Calculated properties

At the DFT (r2SCAN) level, Ba2 H7 In1 O7 (space group C2/c, No. 15) shows a unit cell volume of 790.2 Å³, a number of formula units Z of 4 and a volume per atom of 11.62 Å³. At the PET-OMAD-S (machine-learned potential) level, Hg4 S1 Se1 Te2 (space group P3m1, No. 156) shows a unit cell volume (16 atoms) of 492.0 Å³. According to PET-MAD-S 1.6+D3(BJ) (machine-learned potential), O3 Sc2 (space group P-421c, No. 114) has a unit cell volume of 282.0 Å³ and a number of atoms in the cell of 20. According to AM05, MgCd3SeTe3 (space group Cm) has a unit cell volume of 525.4 Å³ and a number of atoms in the cell of 16. At the DFT (r2SCAN) level, BeCdZn2Te4 (space group Cm) shows a unit cell volume (16 atoms) of 457.1 Å³ and a volume per atom of 28.57 Å³. At the hybrid DFT (HSE06) level, Ba1 O6 Sb1 Sc1 Sr1 (space group I-4, No. 82) shows a unit cell volume of 268.2 Å³ and a number of formula units Z of 2. At the mBEEF level, MgTe (space group R3m) shows a unit cell volume (hexagonal axes, Z = 9) of 607.5 Å³. According to DFT (r2SCAN), B1 La1 Pt4 (space group P6/mmm, No. 191) has a unit cell volume of 200.8 Å³, a number of formula units Z of 2 and a volume per atom of 16.73 Å³. According to MACE-MPA-0 (machine-learned potential), V2MoGe6 (space group C222) has a unit cell volume (Z = 2) of 269.0 Å³ and a volume per atom of 14.94 Å³. According to r²SCANh, Li17 N17 Zr9 (space group P3m1, No. 156) has a unit cell volume of 451.9 Å³ and a number of formula units Z of 1. According to MS-B86bl, Ag1 Al4 Cu1 (space group P3m1, No. 156) has a unit cell volume (Z = 1) of 93.94 Å³ and a volume per atom of 15.66 Å³. According to DFT (r2SCAN), Cu1 In4 Pd1 (space group I422, No. 97) has a unit cell volume (12 atoms) of 238.7 Å³. According to r²SCAN+U, NiFe4O8 (space group C2/m) has a unit cell volume of 279.2 Å³ and a number of formula units Z of 2. At the r²SCAN+rVV10 level, Br5 Ca4 Ge1 (space group C2/m, No. 12) shows a unit cell volume of 619.8 Å³, a number of atoms in the cell of 20 and a volume per atom of 30.99 Å³. According to MACE-MPA-0 (machine-learned potential), Bi1 Cu1 Se2 (space group R3m, No. 160) has a unit cell volume (hexagonal axes, 12 atoms) of 330.2 Å³. According to SOGGA, In1 La2 Zn1 (space group Pmm2, No. 25) has a unit cell volume of 104.4 Å³ and a number of atoms in the cell of 4.